Computed values

We ran r²SCAN+rVV10 on Ca<sub>12</sub>Bi<sub>4</sub>N<sub>3</sub>S in Im-3m (remark: metallic, and in good metals electrons carry most of the heat) and found that its K/μ is 1.29, its longitudinal elastic wave velocity (v<sub>l</sub>) is 4.84 km s⁻¹, its transverse speed of sound is 2.99 km s⁻¹, its Debye sound velocity v<sub>D</sub> is 3.29 km s⁻¹, its θ<sub>Debye</sub> is 337 K and its glass limit of κ<sub>lat</sub> is 0.71 W/m·K.
When Hf<sub>2</sub>TeS<sub>6</sub> in C2/m is calculated with r²SCAN+rVV10, the K/μ is 1.71, the longitudinal elastic wave velocity (v<sub>l</sub>) is 3.45 km s⁻¹, the transverse speed of sound is 1.98 km s⁻¹, the Debye sound velocity v<sub>D</sub> is 2.20 km s⁻¹, the θ<sub>Debye</sub> is 228 K and the glass limit of κ<sub>lat</sub> is 0.50 W/m·K.
When Na<sub>2</sub>BSO<sub>4</sub>F<sub>3</sub> in P-1 is calculated with r2SCAN, the K/μ is 1.86, the longitudinal elastic wave velocity (v<sub>l</sub>) is 4.37 km s⁻¹, the transverse speed of sound is 2.44 km s⁻¹, the Debye sound velocity v<sub>D</sub> is 2.72 km s⁻¹, the θ<sub>Debye</sub> is 356 K and the glass limit of κ<sub>lat</sub> is 0.99 W/m·K.
When SrMg<sub>4</sub>Au<sub>2</sub> in P4<sub>2</sub>/mnm is calculated with r2SCAN (remark: metallic, and in good metals electrons carry most of the heat), the K/μ is 2.23, the longitudinal elastic wave velocity (v<sub>l</sub>) is 3.78 km s⁻¹, the transverse speed of sound is 2.00 km s⁻¹, the Debye sound velocity v<sub>D</sub> is 2.24 km s⁻¹, the θ<sub>Debye</sub> is 235 K and the glass limit of κ<sub>lat</sub> is 0.54 W/m·K.
We ran r2SCAN on PdSiSb in P2<sub>1</sub>/c (remark: metallic, and in good metals electrons carry most of the heat) and found that its K/μ is 1.97, its longitudinal elastic wave velocity (v<sub>l</sub>) is 5.06 km s⁻¹, its transverse speed of sound is 2.78 km s⁻¹, its Debye sound velocity v<sub>D</sub> is 3.10 km s⁻¹, its θ<sub>Debye</sub> is 342 K and its glass limit of κ<sub>lat</sub> is 0.81 W/m·K.
When Li<sub>4</sub>TaO<sub>4</sub> in I4/m is calculated with r2SCAN (remark: metallic, and in good metals electrons carry most of the heat), the K/μ is 1.90, the longitudinal elastic wave velocity (v<sub>l</sub>) is 5.43 km s⁻¹, the transverse speed of sound is 3.02 km s⁻¹, the Debye sound velocity v<sub>D</sub> is 3.36 km s⁻¹, the θ<sub>Debye</sub> is 456 K and the glass limit of κ<sub>lat</sub> is 1.3 W/m·K.
We ran r2SCAN on CoIr2 in Cm (remark: metallic, and in good metals electrons carry most of the heat) and found that its K/μ is 1.96, its longitudinal elastic wave velocity (v<sub>l</sub>) is 5.31 km s⁻¹, its transverse speed of sound is 2.93 km s⁻¹, its Debye sound velocity v<sub>D</sub> is 3.26 km s⁻¹, its θ<sub>Debye</sub> is 409 K and its glass limit of κ<sub>lat</sub> is 1.1 W/m·K.
We ran r2SCAN on Pd5CuSn2 in Pbam (remark: metallic, and in good metals electrons carry most of the heat) and found that its K/μ is 3.35, its longitudinal elastic wave velocity (v<sub>l</sub>) is 4.50 km s⁻¹, its transverse speed of sound is 2.08 km s⁻¹, its Debye sound velocity v<sub>D</sub> is 2.34 km s⁻¹, its θ<sub>Debye</sub> is 278 K and its glass limit of κ<sub>lat</sub> is 0.77 W/m·K.
When ScRhPtGa in I-4m2 is calculated with r2SCAN (remark: metallic, and in good metals electrons carry most of the heat), the K/μ is 2.41, the longitudinal elastic wave velocity (v<sub>l</sub>) is 4.98 km s⁻¹, the transverse speed of sound is 2.57 km s⁻¹, the Debye sound velocity v<sub>D</sub> is 2.88 km s⁻¹, the θ<sub>Debye</sub> is 345 K and the glass limit of κ<sub>lat</sub> is 0.91 W/m·K.
When TiNbSe4 in P2/m is calculated with r²SCAN+rVV10 (remark: metallic, and in good metals electrons carry most of the heat), the K/μ is 1.91, the longitudinal elastic wave velocity (v<sub>l</sub>) is 3.43 km s⁻¹, the transverse speed of sound is 1.90 km s⁻¹, the Debye sound velocity v<sub>D</sub> is 2.12 km s⁻¹, the θ<sub>Debye</sub> is 223 K and the glass limit of κ<sub>lat</sub> is 0.50 W/m·K.
We ran r2SCAN on HfNb<sub>2</sub>Cr<sub>8</sub>Al in R3m (remark: metallic, and in good metals electrons carry most of the heat) and found that its K/μ is 2.66, its longitudinal elastic wave velocity (v<sub>l</sub>) is 6.36 km s⁻¹, its transverse speed of sound is 3.18 km s⁻¹, its Debye sound velocity v<sub>D</sub> is 3.57 km s⁻¹, its θ<sub>Debye</sub> is 444 K and its glass limit of κ<sub>lat</sub> is 1.2 W/m·K.
As measured, SiC (adamantine) has a Debye temperature of 1185 K (single crystal). As measured, SiC (phase not stated) has a longitudinal speed of sound of 12099 m/s, or 12.099 km/s (ceramic) and a transverse speed of sound of 7600 m/s (ceramic, 1.8% porosity). We ran r2SCAN on 36H-carborundum and found that its K/μ is 1.12, its longitudinal elastic wave velocity (v<sub>l</sub>) is 12.4 km s⁻¹, its transverse speed of sound is 7.93 km s⁻¹, its Debye sound velocity v<sub>D</sub> is 8.72 km s⁻¹, its θ<sub>Debye</sub> is 1191 K and its glass limit of κ<sub>lat</sub> is 3.3 W/m·K.